DFT results

When BaCa2FeTe4I (I4/mcm) is calculated with GGA-PBE, the cell volume (36 atoms) is 1170 Å³.
When MgHg5S2Te4 (P3m1) is calculated with r²SCAN, the cell volume is 383.7 Å³ and the number of formula units Z is 1.
When ScY2N3 (P-3m1) is calculated with MACE-MPA-0 (machine-learned potential), the unit cell volume is 82.25 Å³ and the number of formula units Z is 1.
When CaCe2ZrO6 (R-3) is calculated with GGA-PBEsol, the cell volume (hexagonal axes, Z = 3) is 438.1 Å³.
We ran r²SCAN on SrVH2O (I4/mcm) and found that its volume of the conventional unit cell is 226.4 Å³ and its number of atoms in the cell is 20.
We ran GGA-PBEsol on SrLa2F8 (C2/m) and found that its cell volume V (Z = 2) is 328.1 Å³.
When CrMnPt4Al2 (P4/mmm) is calculated with HSE06 (remark: not the ground state), the volume of the conventional unit cell is 117.5 Å³ and the number of atoms in the cell is 8.
We ran r²SCAN on Cu2O (P42/mnm) and found that its volume of the unit cell is 67.90 Å³ and its number of formula units Z is 2.
We ran r2SCAN+U+rVV10 on Mn2Ti2O5Br2 (I4/mmm) and found that its volume of the unit cell (22 atoms) is 349.6 Å³.
When NbW3 (Cmmm) is calculated with WC, the unit cell volume is 129.8 Å³ and the number of formula units Z is 2.
We ran optB88-vdW on La2PtGe (Amm2) and found that its unit cell volume (8 atoms) is 212.0 Å³.
We ran PBE+D3(BJ) on TeSe11 (C2) and found that its volume of the conventional unit cell (24 atoms) is 599.7 Å³.
We ran r²SCAN on Ba2InCrN4 (P-1) and found that its cell volume V (Z = 10) is 1426 Å³.
When Ag2GeS2Se (Cmc21) is calculated with GGA-PBEsol, the conventional cell volume is 545.4 Å³ and the number of atoms in the cell is 24.
When wurtzite MgSe (P63mc) is calculated with SevenNet-0 (machine-learned potential), the unit cell volume is 108.1 Å³, the number of atoms in the cell is 4 and the volume per atom is 27.02 Å³.
When Cd2AlIn3O8 (R-3m) is calculated with HSE06, the unit cell volume (hexagonal axes) is 544.0 Å³, the number of formula units Z is 3 and the volume per atom is 12.95 Å³.
When CdZnTe2 (P3m1) is calculated with GGA-PBE, the conventional cell volume is 134.8 Å³ and the number of formula units Z is 1.
We ran rev-vdW-DF2 on BOI (Pnma) and found that its cell volume is 279.7 Å³ and its number of formula units Z is 4.
We ran PET-MAD-S 1.6 (machine-learned potential) on Al5PAs3Sb (R3m) and found that its volume of the conventional unit cell (hexagonal axes) is 709.5 Å³, its number of formula units Z is 3 and its volume per atom is 23.65 Å³.
When YPd5Ag2 (I4/mmm) is calculated with r²SCAN, the cell volume V (Z = 2) is 266.4 Å³ and the volume per atom is 16.65 Å³.
We ran PET-MAD-S 1.6 (machine-learned potential) on LiAgAl2Te4 (I-4) and found that its unit cell volume is 483.9 Å³ and its number of atoms in the cell is 16.
When AsP5 (Cm) is calculated with rev-vdW-DF2, the unit cell volume is 240.4 Å³ and the number of formula units Z is 2.
When TiRhPdCu (Pmmm) is calculated with vdW-DF3-opt1, the volume of the unit cell is 54.31 Å³ and the number of formula units Z is 1.
When MgSnTe2 (P4/mmm) is calculated with r2SCAN+rVV10, the volume of the conventional unit cell (Z = 1) is 116.5 Å³.
We ran PBE+D3(BJ) on Hf2ZrS6 (C2/m) and found that its conventional cell volume is 389.9 Å³ and its number of atoms in the cell is 18.
When Co2AgAl (Fm-3m) is calculated with PET-OMat-S (machine-learned potential), the unit cell volume (16 atoms) is 208.1 Å³ and the volume per atom is 13.01 Å³.
We ran r2SCANh on BaSrScOsO6 (F-43m) and found that its unit cell volume (Z = 4) is 525.2 Å³.
We ran r²SCAN on TaNb3V4Al4 (Pmm2) and found that its unit cell volume is 186.2 Å³ and its number of formula units Z is 1.
We ran GGA-PBEsol on Ca2AuO2I (R-3m) and found that its volume of the conventional unit cell (hexagonal axes, 18 atoms) is 376.7 Å³ and its volume per atom is 20.93 Å³.
We ran PET-OMAD-S (machine-learned potential) on Ge3C5 (P-43m) and found that its volume of the conventional unit cell (8 atoms) is 80.94 Å³.
When BaSrZr2O6 (Imm2) is calculated with GGA-PBEsol, the cell volume V is 283.6 Å³ and the number of formula units Z is 2.
We ran r2SCANh on HgSO4 (Cmcm) and found that its unit cell volume is 329.3 Å³, its number of formula units Z is 4 and its volume per atom is 13.72 Å³.